Simulation summary

Formula & Symmetry & Case & Theory & Remark & Result \\
\hline
CaPtSb & Pnma & - & r²SCAN & - & plasma frequency ω$_{p}$ 3.89 eV; rms band velocity at the Fermi level 5.59 ×10⁵ m/s; λ × ρ$_{0}$ 19.3 ×10⁻¹⁶ Ω m²; minimum unscreened plasma frequency 3.19 eV; highest plasma frequency ω$_{p}$ in any direction 4.71 eV; ρλ product along the best axis 12.6 ×10⁻¹⁶ Ω m² \\
Fm-3m AcH2(111) on Fm-3m Co2MnAl(111) & - & - & r2SCAN+rVV10 & - & shortest interfacial contact distance 1.83 Å \\
Ba$_{2}$O$_{6}$OsSr & I4/m & - & r²SCAN & - & Sr quadrupolar coupling constant C$_{Q}$ (absolute value) 6.28 MHz; frequency of the uppermost Sr NQR line 1.05 MHz \\
zinc-blende GaP & F-43m & Si on Ga's site next to a vacancy of P & HSE & Si_Ga–v_P can rearrange into a lower defect & total magnetization for charge state q = +2 0 Bohr magnetons; total magnetization for charge state q = 0 0 Bohr magnetons; total magnetization for charge state q = -1 1 Bohr magnetons \\
Hf2MoPd & Fm-3m & - & r²SCAN & - & bulk modulus K 171 GPa \\
Br$_{2}$GaNa & P4/mmm & - & r2SCAN+rVV10 & - & electron effective mass m* 0.29 mₑ \\
K$_{6}$MnS$_{4}$ & P6$_{3}$mc & at a temperature of 300 K & r2SCAN+rVV10 & - & lattice thermal conductivity (κ$_{l}$) along [100] 1.4 W m-1 K-1; κ$_{L}$,b 1.4 W m-1 K-1; κ$_{ph}$ ∥ c 1.4 W m-1 K-1 \\
Br$_{6}$Cs$_{2}$Pb & Fm$\bar{3}$m & - & r2SCAN+rVV10 & - & barycentre of the filled part of the Br 4p band referenced to the valence band edge E$_{v}$ -1.11 eV \\